Calculated properties

[r2SCAN+SOC] Ag3Ba4CuMg4 in I4mm (remark: doubtful: it includes the strain energy of another functional's geometry): formation energy referenced to the P4/nmm phases of BaMgCu and BaMgAg = 3.038 meV per atom